Sr2CuGa7 (P-4m2)
functional: r2SCAN
highest phonon energy ħω_max: 28 meV

Ce(BH4)3 (Fm-3c, #226)
functional: HSE06
theoretical bandgap energy: 4.26 eV

RhIrSi (F-43m)
functional: r2SCAN
E_form: -0.64 eV atom⁻¹

Y3Mg3RhPt2 (P-62m, #189)
functional: r2SCAN
energy width ΔE of the hyperbolic window: 0.00 eV
mean imaginary part of the interband dielectric function from 800 to 2500 nm: 42

CsRbEu2Bi2 (P4mm, #99)
functional: r²SCAN+rVV10
energy above hull (E_hull): 17 meV/atom
atomization energy per atom: 2.75 eV atom⁻¹
theoretical density: 5.65 g/cm3
formation enthalpy with spin-orbit coupling: -0.821 eV atom⁻¹

Li4B3C5 (Pmm2)
functional: PBEsol
cell volume per atom: 7.3 Å^3/atom

orthorhombic SrCuO2, lanthanum replacing strontium (La(Sr)), 1 in 8
functional: HSE06
density of states N(E) averaged over approximately E_F ± 0.4 eV: 0.160 states/eV per atom

TaCu (Pm-3m)
functional: PBEsol
remark: doubtful
optical constant k at λ = 193 nm: 2.064

Y3Ru2Ge (P4/mmm)
functional: r2SCAN
electron occupation of the 4p subshell per germanium atom: 2.9
Ge 4p-band center vs. E_F (occupied states): -2.48 eV

CaNi4O8 (R-3m), -0.5% uniaxial strain along [0001]
functional: PBEsol
density of states N(E) averaged over approximately E_F ± 0.4 eV: 0.615 states/eV per atom
electron spin polarization in an energy window around E_F: 32.60 %
maximum local spin moment: 1.230 Bohr magnetons
E(ε) − E(0): 0.099 meV/atom
uniaxial stress (+ tensile, − compressive): -0.535 GPa

Ho3ONSe2 (C2/m, #12)
functional: r2SCAN
density of states effective mass for electrons: 1.8 m_0
conduction-band effective DOS at 300 K: 6.3e+19 cm⁻³
CB1–CB2 separation: 0.07 eV
effective hole mass: 1.0 m_0
hole DOS effective mass: 2.0 m_0
effective density of states at the valence band edge at 300 K: 6.9e+19 cm⁻³

Au7In2Ga2 (C2/m, #12)
functional: optB88-vdW
density of states N(E) averaged over approximately E_F ± 0.4 eV: 0.283 states/eV per atom

V4RuRh3 (Pmc21, #26)
functional: r2SCAN
V 3d contribution to N(E_F) in states per eV per V atom: 0.80
Ru 4d contribution to N(E_F) in states per eV per Ru atom: 0.25
Rh 4d contribution to N(E_F) in states per eV per Rh atom: 0.24

BiInSe3 (R3m), holes
functional: r²SCAN with spin–orbit coupling
remark: The undoped crystal's own electrons and holes change the coefficient by 10 μV/K or more up to 10¹⁸ per cm³ at 600 K and up to 10¹⁹ at 900 K, and the second set's often at heavier doping and lower temperature too. Those values hang on the gap, and on giving electrons and holes the same relaxation time. r2SCAN usually makes a gap too narrow. HSE06 gives these bands a gap of 0.64 eV
Seebeck coefficient S at T = 900 K and doping concentration 1e+18 cm⁻³: 77 uV/K
Seebeck coefficient S at T = 900 K and doping concentration 1e+19 cm⁻³: 365 uV/K
Seebeck coefficient S at T = 900 K and doping concentration 1e+20 cm⁻³: 235 uV/K
Seebeck coefficient S at T = 900 K and doping concentration 1e+21 cm⁻³: 126 uV/K

Ca2Au3As (Fmmm)
functional: r2SCAN
shortest Au–As bond length: 2.55 Å
shortest Ca–Au bond length: 3.20 Å

Cs2CdGeCl6 (Fm-3m)
functional: r²SCAN+rVV10
avg. Bader vol. (Cs): 37.0 Å3
avg. Bader vol. (Cd): 15.6 Å3
avg. Bader vol. (Ge): 15.4 Å3
avg. Bader vol. (Cl): 30.3 Å3

ilmenite-type zinc metatitanate (R-3, #148), cerium replacing zinc (Ce(Zn))
functional: r²SCAN with HSE06 band edges
zero-phonon line for hole capture in charge state +1: 2.93 eV
lattice relaxation energy for hole capture by the +1 charge state: 0.67 eV
⟨ħω⟩ (h⁺ capture, initial q = +1): 74 meV
Huang–Rhys factor (lower bound) for hole capture in the +1 charge state: 9.0
crossing-point barrier for nonradiative multiphonon hole capture by the center in charge state +1: 1.91 eV
peak emission energy E_em for hole capture at charge +1 (if radiative): 2.26 eV

Ca2Zn (C2/m, #12)
functional: r2SCAN
EFG V_zz (Zn): -4.28 ×10²¹ V/m²
asymmetry parameter of the electric field gradient at Zn: 0.53
size of the Zn NMR quadrupolar coupling C_Q: 12.6 MHz
maximum zinc nuclear quadrupole resonance (NQR) frequency: 3.61 MHz

PdTe(10-10)/NaN3(01-12)
functional: r²SCAN+rVV10
remark: this method failed a lab check: work of separation
W_sep: 0.255 J/m²

TiTaBi2 (P4bm, #100)
functional: r²SCAN+rVV10
cell volume per atom: 22.6 Å^3/atom

NaSnF5 (C2/c)
functional: HSE06
theoretical minimum direct energy gap: 6.94 eV

Sc12Ni6Al (Im-3, #204)
functional: r2SCAN
E_form: -0.36 eV atom⁻¹

Ba3Mo2O9 (R-3c, #167)
functional: HSE06
ε_s: 19.6

Gd2UO6 (Immm, #71)
functional: r2SCAN
m_e*[100]: 1.4 m_0
electron effective mass along b: 31 m_0

Os/GaP(110) interface
functional: r²SCAN with HSE06 band edges
remark: this method failed a lab check: a barrier's change between two contacts on one III–V crystal; this method failed a lab check: a barrier's change between two nitrides or other such compounds on Si or Ge
φ_Bn: 0.95 eV
φ_Bp: 1.29 eV

NiPSe3 bilayer
functional: r²SCAN+rVV10
remark: this method failed a lab check: work of separation
work of separation W_sep: 0.274 J/m²

Ba2Cu2Cd2S5 (C2/m, #12), cadmium vacancy (V(Cd)), in the growth that favours it most
functional: r²SCAN with HSE06 band edges
formation energy in the 0 charge state with the Fermi level at the valence band maximum: 2.18 eV
formation energy in the -1 charge state with the Fermi level at the valence band maximum: 2.23 eV
formation energy in the -2 charge state with the Fermi level at the valence band maximum: 2.82 eV

Na2AgMnF8 (Cmmm)
functional: r²SCAN with spin–orbit coupling
orbital magnetic moment of silver with spins along the a axis: 0.014 Bohr magnetons
orbital magnetic moment of manganese with spins along the a axis: -0.018 Bohr magnetons
Ag orbital moment for magnetization along the c axis: 0.107 Bohr magnetons
Mn orbital moment for magnetization along the c axis: -0.016 Bohr magnetons

C5H8N6O (P-1, #2)
functional: r²SCAN+rVV10
elastic modulus c45: 6.7 GPa
elastic modulus c46: 5.4 GPa
elastic modulus c56: 3.8 GPa

ZnGeN2 (zinc germanium dinitride) (P-4m2, #115)
functional: r²SCANh
E_form: -0.30 eV atom⁻¹

ZnAl2SeS3 (P1, #1)
functional: r2SCAN
maximum thickness-shear electromechanical coupling coefficient k²: 0.8 %
max. e31,f (clamped film): 0.16 C/m²
largest piezoelectric energy harvesting (PEH) figure of merit: 0.36 GPa

Ta3MnB7 (Cmcm, #63)
functional: r2SCAN
CIE L*: 81
colour parameter a*: 0.00
CIE 1976 b* coordinate: 4
CIELAB chroma C*: 4